DFT (r2SCAN) predicts that UFeSn (P-62m) (remark: doubtful; another spin order may be lower) has a net magnetisation of 1.16 μB per formula unit.
DFT (PBEsol) predicts that Nb₂In₇C (P3̄m1, no. 164) has a net moment of 0.00 μB/formula unit.
DFT (r2SCAN) predicts that ScZrFe₄ (F4̄3m, no. 216) has a total spin moment of 6.97 μB/formula unit.
r²SCAN+U gives CeBiO₂Cl₂ (P4mm, no. 99) a net magnetisation of 1.00 μB per formula unit.
PBEsol+U+SOC gives RbFeF₆ (R3̄m, no. 166) (remark: another spin order may be lower) a magnetic moment per formula unit of 3.00 μB.
PBE+U gives MgZnMn3O8 (P63mc) (remark: another spin order may be lower) a total spin moment per formula unit of 9.00 μB.
DFT (r2SCAN) predicts that CaAg₂F₈ (P4/mcc, no. 124) has a magnetic moment of 0.00 μB/formula unit.
DFT (r2SCAN) gives NaCd₁₂In (P6̄, no. 174) a net magnetic moment of 0.00 μB/formula unit.
DFT (r2SCAN) predicts that W2Ni9Pt (I4/mmm) has a magnetic moment of 0.00 μB/formula unit.
r²SCAN+rVV10 gives Li₂InAlSi₂ (I4̄2d, no. 122) a total magnetic moment per formula unit of 0.00 μB.
optB88-vdW predicts that Ni2OSCl2 (Pmm2) has a total spin moment of 0.38 μB/formula unit.
r²SCAN+rVV10 gives Tl₅Se₂Cl (I4/mcm, no. 140) a net moment per formula unit of 0.00 μB.